| Formula | Symmetry | System | Method | Remark | Result |
|---|---|---|---|---|---|
| Cu9Mg2Sm | P63/mmc | - | r²SCAN | - | G-modulus 46.3 GPa; modulus of elasticity 122 GPa; lateral contraction ratio ν 0.32; density ρ 7.42 g/cm3; bulk modulus of elasticity 111 GPa; AU 0.03 |
| CuMoO4-III | P-1 | +1% biaxial strain in the (001) plane | GGA-PBEsol | - | average DOS within approximately ±0.4 eV of the Fermi level 0.335 states/eV per atom; maximum site-projected spin moment 0.000 μB |
| Cs3F9KMg2 | P-3m1 | - | HSE | - | calculated VBM–CBM gap 0.00 eV |
| CaCdP2Sr | Cmc21 | - | r²SCAN+rVV10 | - | electron band mass 0.40 m_e |
| Ba2Ga2O5 | C2/m | - | EV93 | - | electron band mass 0.39 m_e |
| RbHSeO4 | P1 | - | r²SCAN | signs depend on the cell's orientation | piezoelectric constant e31 -0.01 C/m²; piezoelectric constant e32 0.00 C/m²; piezoelectric constant e33 0.01 C/m²; piezoelectric constant e34 0.00 C/m²; piezoelectric constant e35 0.01 C/m²; piezoelectric constant e36 -0.01 C/m² |
| F6RbRe | Fm-3m | - | r²SCAN | - | atomic volume 25.7 Å³ per atom |
| half-Heusler RhSbTh | - | mobile electrons | HSE06 + spin-orbit coupling | - | maximum S²σ/τ at 300 K 19 ×10¹⁰ W/(m K² s); maximum S²σ/τ at 600 K 54 ×10¹⁰ W/(m K² s); maximum S²σ/τ at 900 K 93 ×10¹⁰ W/(m K² s) |